Task: estimate the HSE06+BSE result for delafossite CuAlO2 [R-3m] (remark: doubtful: the reference from which the result counts may be unsound).
Answer: binding energy of the lowest zero-momentum exciton 0.579 eV

Q: What does G0W0+BSE give for Al2PbZrO6 [R3]?
A: The binding energy of the lowest zero-momentum exciton is 0.672 eV, the lowest bright exciton energy is 4.810 eV, the photon energy at which the absorption coefficient reaches 10 μm⁻¹ is 4.724 eV, the 589 nm reflectivity is 14.19 % and the index of refraction n for 589 nm light is 2.209.